Computed values

formula	symmetry	case	method	result
vanadium(IV) carbonate	No. 14	-	r2SCAN+U	V phonon band center 310 1/cm; C phonon band center 984 1/cm; O phonon band center 530 1/cm
monolayer α-In2Se3 (octahedral In down) on In(001)	-	-	r2SCAN+rVV10	unrelaxed work of adhesion 0.504 J m-2; interlayer distance 2.95 Å; WF of the contact 4.05 eV
TaHf3Y3N8	No. 166	-	r2SCAN	formation energy from the elements -1.83 eV/atom
C15H10N4O2	No. 2	-	r2SCAN+rVV10	formation energy from the elements -0.07 eV/atom
orthorhombic silicon(IV) sulfide	-	-	r2SCAN+D3(BJ)	frequency of the lowest Γ-point optical mode (negative values denote imaginary frequencies) 81.11 1/cm
YRh2AlGa	Fmm2	-	HISS	volume per atom 17.5 Å³ per atom
Ga6Sr5O14	No. 14	evaluated at temperature T = 300 K	r2SCAN	intragrain lattice thermal conductivity along a for a grain size of 100 nm 1.4 W/mK; lattice thermal conductivity κ_L of an individual 100 nm crystallite along the b axis 1.4 W/mK; lattice contribution to the thermal conductivity along c within one grain of size 100 nm 1.0 W/mK
Pd4Zn3	R-3	-	r2SCAN	real part of the dielectric function at 633 nm -6.3; ε_2 at 633 nm 15
SnCa3	No. 176	-	r2SCAN	PDOS(E_F) of calcium 3d orbitals per eV per atom of Ca 0.29; PDOS(E_F) of tin 5s orbitals per eV per atom of Sn 0.002; PDOS(E_F) of tin 5p orbitals per eV per atom of Sn 0.051
Ga2HfY2	No. 127	(100) slab, slab thickness = 7.3 Å	v2-sregTM	electronic density of states near the Fermi level (within about 0.2 eV) 1.094 states/eV per atom
HgPSeS2	No. 2	-	r2SCAN+rVV10 shifted to the HSE06 gap	static index of refraction (electronic only) 2.61; high-frequency dielectric constant 6.83; index of refraction at 589 nm 2.83; long-wavelength Δn 0.445; birefringence at a wavelength of 589 nm 0.536; threshold energy for direct absorption of 1 per micrometer 2.72 eV
SrRh6Ge3Si	P-6m2	-	r2SCAN	elastic stiffness C11 289 GPa; elastic stiffness C12 117 GPa; elastic stiffness C13 144 GPa; elastic stiffness C33 266 GPa; elastic stiffness C44 102 GPa
Co2YB2	No. 15	-	r2SCAN	ρλ along the worst axis 141 ×10⁻¹⁶ Ω m²
RbTlIn2Br8	I-4	-	r2SCAN+rVV10	conduction-band effective mass 0.98 m_e
BaCu3SbO5	P2/c	-	r2SCAN	volume per atom 14.5 Å³ per atom
SnGeTe	No. 129	-	MS-PBEl	electronic density of states near the Fermi level (within about 0.2 eV) 0.403 states/eV per atom